Calculated properties

| crystal | space group | functional | result |
|---|---|---|---|
| RbCaGaTe3 | Cmcm | r2SCAN+rVV10 | mean Rb Bader volume 29.7 Å^3; mean Ca Bader volume 14.5 Å^3; mean Ga Bader volume 17.9 Å^3; mean Te Bader volume 49.8 Å^3 |
| Ge2BiSbS5 | Cm | mBJ | hole effective mass (harmonic mean over directions) 0.547 m_0 |